{"compound": "tetragonal RbLaSe₄", "space_group": "P4/nbm, No. 125", "method": "r²SCAN+rVV10", "electron density of states mass [m_e]": 2.3, "effective density of conduction states at 300 K [per cm³]": 8.5e+19, "distance to the next conduction band [eV]": 0.24, "hole mass [m_e]": 0.61, "hole density of states mass [m_e]": 1.3, "effective density of valence states at 300 K [per cm³]": 3.6e+19}
{"compound": "monoclinic Fr₂BaNb₂O₇", "space_group": "C2/m, No. 12", "method": "r2SCAN", "electron density of states mass [m_e]": 1.6, "effective density of conduction states at 300 K [per cm³]": 5.1e+19, "distance to the next conduction band [eV]": 0.07, "hole mass [m_e]": 3.2, "hole density of states mass [m_e]": 6.3, "effective density of valence states at 300 K [per cm³]": 3.9e+20}